Calculated properties

At the DFT-r2SCAN level, Tb4MgIr (F-43m) shows an unscreened Drude plasma frequency ħω_p of 1.55 eV, a lowest plasmon energy ħω_pl of 12.65 eV, a solar absorptivity of the opaque material of 41 %, a visible light transmittance of a 10 nm film of 21 % and an absorptive part ε2 of the interband dielectric function averaged from 800 to 2500 nm of 42. According to r²SCAN+rVV10, Au2Bi3 (C2/c) has an unscreened Drude plasma frequency ħω_p of 4.78 eV, a minimum Drude plasma frequency over polarization directions of 4.39 eV, a lowest plasmon energy ħω_pl of 10.67 eV, a −ε′/ε″ (633 nm) of 1.1, a solar absorptivity of the opaque material of 24 % and a visible light transmittance of a 10 nm film of 21 %.